Crystal & Space group & Method & Result \\
\hline
ScPdAg & No. 63 & DFT-r2SCAN & Pd quadrupolar coupling magnitude 119 MHz; highest-frequency Pd NQR line 33.9 MHz; V_zz(Ag) -1.41 ×10²¹ V/m²; Ag quadrupolar asymmetry parameter η_Q 0.80 \\
BaAg2PdF6 & No. 12 & DFT-r2SCAN & elastic modulus c11 82.9 GPa; elastic modulus c12 43.3 GPa; elastic modulus c13 54.3 GPa; elastic modulus c22 97.5 GPa; elastic modulus c23 62.2 GPa; elastic modulus c33 85.3 GPa \\